DFT results

We ran r²SCAN on Sr₇Zr(BO₃)₆ in R3̄, no. 148 and found that its thermal pressure at 300 K (a) is 1.5 MPa/K, its thermal pressure at 300 K (b) is 1.5 MPa/K and its thermal pressure at 300 K (c) is 0.08 MPa/K.

We ran r²SCAN on Al₅C₃N in P6₃mc, no. 186 and found that its thermal pressure at 300 K (a) is 2.4 MPa/K, its thermal pressure at 300 K (b) is 2.4 MPa/K and its thermal pressure at 300 K (c) is 3.0 MPa/K.

When 3R-CaSi2 in R-3m is calculated with r²SCAN, the thermal pressure at 300 K (a) is 1.6 MPa/K, the thermal pressure at 300 K (b) is 1.6 MPa/K and the thermal pressure at 300 K (c) is 2.0 MPa/K.

When LaCoAl4 in Pmma is calculated with r²SCAN, the thermal pressure at 300 K (a) is 2.7 MPa/K, the thermal pressure at 300 K (b) is 3.2 MPa/K and the thermal pressure at 300 K (c) is 2.5 MPa/K.

We ran r²SCAN on 2H-copper scandium oxide in P6₃/mmc, no. 194 and found that its thermal pressure at 300 K (a) is 1.7 MPa/K, its thermal pressure at 300 K (b) is 1.7 MPa/K and its thermal pressure at 300 K (c) is 1.0 MPa/K.

We ran r²SCAN on Ta₄N₅ in I4/m, no. 87 and found that its thermal pressure at 300 K (a) is 5.2 MPa/K, its thermal pressure at 300 K (b) is 5.2 MPa/K and its thermal pressure at 300 K (c) is 4.3 MPa/K.